DFT results

Ti8V3CrIr4 (space group Pm-3m) | DFT (PBEsol) (remark: another spin order may be lower) | total magnetic moment: 4.03 μB per formula unit
manganese aluminum (MnAl) (space group Pm-3m) | DFT (PBEsol) (remark: another spin order may be lower) | total spin moment: 1.86 μB per formula unit
2H-tungsten disulfide | optB86b-vdW | total magnetic moment: 0.00 μB/formula unit
KLaMoO4 (space group I4mm) | DFT (PBE) (remark: another spin order may be lower) | total magnetic moment: 1.5 μB/formula unit
RbMgCrBr6 (space group P312) | r²SCAN+rVV10 (remark: another spin order may be lower) | total spin moment: 3.00 μB per formula unit
La3MgO (space group Pm-3m) | r²SCAN+rVV10 | net magnetic moment: 0.00 μB per formula unit
Tl2Cr2GeTe6 (space group C2/m) | r²SCAN+rVV10 | magnetic moment per formula unit: 0.00 μB
NaMn2Mo2O10H3 (space group C2/m) | r²SCAN+rVV10 | total spin moment per formula unit: 0.00 μB
AlVTa2O8 (space group I-4) | DFT (PBEsol) (remark: another spin order may be lower) | magnetic moment per formula unit: 2.00 μB
Ba4Pd3 (space group C2/m) | r2SCAN meta-GGA (remark: the magnetic order is undecided) | magnetic moment: 0.3 μB/formula unit
NdRh4B4 (space group P42/nmc) | r2SCAN meta-GGA (remark: 4f moments left out) | total magnetic moment: 0.00 μB per formula unit
Li2TiN2 (space group C2/c) | HSE06 hybrid DFT | total magnetic moment: 0.00 μB/formula unit
orthorhombic Ag2SO4 (space group Fddd) | r²SCAN+rVV10 | net moment: 0.00 μB/formula unit
Gd4V3O4Se5 (space group R-3m) | r2SCAN meta-GGA | magnetic moment per formula unit: 0.00 μB
Ta2Co3Sb4 (space group P63/mmc) | DFT (PBE) (remark: another spin order may be lower) | total spin moment: 4.66 μB/formula unit
Sr2MnO2Cl2 (space group I4/mmm) | r²SCAN+rVV10 | net magnetic moment: 0.00 μB/formula unit